Compound; Space group; Method; Result
monoclinic YSc₂Al₂GaN₆; C2, no. 5; MACE-MPA-0 (machine-learned potential); unit-cell volume (24 atoms) 260.5 Å³
trigonal Sn₂Ge₅Si; P3m1, no. 156; PET-OMat-S (machine-learned potential); "unit-cell volume 212.3 Å³; number of atoms in the cell 8"
trigonal SrScNi₂Ga₂; P-3m1, no. 164; rev-vdW-DF2; unit-cell volume (Z = 1) 113.8 Å³
trigonal In₃Bi₂; P-3m1, no. 164; r²SCAN+rVV10; unit-cell volume (Z = 1) 160.2 Å³
tetragonal CoCuAl; I4mm, no. 107; MACE-MPA-0 (machine-learned potential); "unit-cell volume (6 atoms) 70.91 Å³; volume per atom 11.82 Å³"
YTiVIr2; I-4m2; r2SCAN; "unit-cell volume 185.2 Å³; number of atoms in the cell 10; volume per atom 18.52 Å³"
TiTaPtAl3; Amm2; r²SCAN+D3(BJ)-ATM; "unit-cell volume 185.2 Å³; number of atoms in the cell 12"
tetragonal HfTi₃Ta₄Ge₄; I4mm, no. 107; r²SCAN+SOC; "unit-cell volume (24 atoms) 416.3 Å³; volume per atom 17.35 Å³"
hexagonal MoSn₂; P6₂22, no. 180; MACE-MPA-0 (machine-learned potential); unit-cell volume (Z = 3) 176.8 Å³
Co2TiSi; Fm-3m; MS2; "unit-cell volume 186.4 Å³; number of atoms in the cell 16"
trigonal CsAu₃S₂; P-3m1, no. 164; PET-OMat-S (machine-learned potential); "unit-cell volume 198.8 Å³; number of formula units Z 1; volume per atom 33.13 Å³"
orthorhombic CdSnAs₂; Pmn2₁, no. 31; r2SCAN; unit-cell volume (8 atoms) 229.4 Å³